Computed values

| Formula | Space group | System | Method | Remark | Adsorption energy E_ads of H at the HSE06 level [eV] |
|---|---|---|---|---|---|
| CuGePSe | R3m, rhombohedral | (0001)-oriented surface | the study of adsorption in HSE06 (starting from r²SCAN's structures) | - | -0.52 |
| GaInZnS4 | I-4, tetragonal | (110)-oriented surface | the study of adsorption in HSE06 (starting from r²SCAN+rVV10's structures) | - | 0.41 |
| Ta2CaO4 | Pbcm, orthorhombic | (010)-oriented surface | the study of adsorption in HSE06 (starting from r²SCAN's structures) | at this coverage | 0.43 |